[DFT-PBE] Ti2CSi in R-3m: unit cell volume (hexagonal axes) = 157.4 Å³, number of atoms in the cell = 12, volume per atom = 13.12 Å³
[r2SCAN-L] D022 tantalum trialuminide in I4/mmm: cell volume V (Z = 2) = 124.5 Å³
[r2SCAN+U] CePb2TlBr8 in P2/m: unit cell volume = 462.6 Å³, number of formula units Z = 1
[r2SCAN+rVV10] MnNiSn in F-43m: unit cell volume = 202.3 Å³, number of formula units Z = 4
[DFT-PBEsol] GeBi3O7 in C222_1: unit cell volume (Z = 4) = 600.2 Å³
[PBEsol+D3] CaBaS2 in R-3m: cell volume (hexagonal axes, 12 atoms) = 318.0 Å³, volume per atom = 26.50 Å³
[r2SCAN+rVV10] HfSBr in R3m: cell volume (hexagonal axes) = 208.9 Å³, number of atoms in the cell = 9
[r2SCAN+rVV10] Fe2Ga2S5 in P-3m1 (remark: not the ground state): unit-cell volume = 169.8 Å³, number of atoms in the cell = 9, volume per atom = 18.87 Å³